Calculations on UCo4Sn [F-43m] (+0.5% uniaxial strain along [111]) with DFT (r2SCAN) yield a volume of 13.6 Å³ per atom.
Calculations on Cd2Ge2AsP3 [C2] with DFT (r2SCAN) yield a maximum TSM electromechanical coupling k² of 0.2 %, a maximum e_31,f of 0.14 C/m² and a maximum energy harvesting figure of merit of 0.2 GPa.